DFT results

Formula & Symmetry & Case & Theory & Remark & Formation energy (E$_F$ = E$_g$/2) [eV] \\
\hline
ordered ZnTe$_{0.25}$Se$_{0.75}$ & #215 & iron-for-zinc substitution, in the growth limit that most favours this defect & r2SCAN+rVV10 with HSE06 band edges & - & 0.37 \\
HfCu$_2$Se$_3$ & #12 & hafnium self-interstitial, in the growth limit that most favours this defect & r2SCAN with HSE06 band edges & - & 3.60 \\
La2Zr2O7 & Fd-3m & Al on Zr's site, in the growth that favours it most & r2SCAN with HSE06 band edges & - & 0.95 \\
fluorite CeO$_2$ & - & chlorine-for-oxygen substitution, in the growth limit that most favours this defect & r2SCAN with HSE06 band edges & further charges may be stable & 1.55 \\
CaS$_2$C$_2$N$_2$ & #15 & oxygen-for-nitrogen substitution, at the chemical potentials of the host's decomposition phases & r2SCAN with HSE06 band edges & - & 1.52 \\
ordered Ga$_{0.875}$Al$_{0.125}$Sb & #216 & antisite antimony on the gallium sublattice, Wyck. 4a, frac. coords. 0 0 0, most defect-favoring growth limit & r2SCAN+rVV10 with HSE06 band edges & further charges may be stable & 1.52 \\
ScBi$_3$O$_6$ & #148 & scandium vacancy, Wyck. 3a, frac. coords. 0 0 0, most defect-favoring growth limit & r2SCAN with HSE06 band edges & - & -0.47 \\
Y$_2$C$_3$N$_6$ & #12 & phosphorus-for-nitrogen substitution, Wyckoff 4i, x = 0.01, y = 0, z = 0.24, at equilibrium with the decomposition phases & r2SCAN with HSE06 band edges & further charges may be stable & 4.16 \\